According to PET-OMAD-S (machine-learned potential), Ag₂LaSn₂ in I4/mmm has a conventional cell volume of 238.4 Å³ and a number of formula units Z of 2. At the PBE level, isoferroplatinum (FePt₃) (remark: not the ground state) shows a volume of the conventional unit cell of 59.69 Å³ and a number of formula units Z of 1. According to r²SCAN, Sc2HfO4S in R-3m has a unit cell volume (hexagonal axes) of 300.7 Å³ and a number of atoms in the cell of 24. At the PBEsol level, O₃PbTi in Amm2 shows a unit-cell volume (Z = 2) of 123.1 Å³.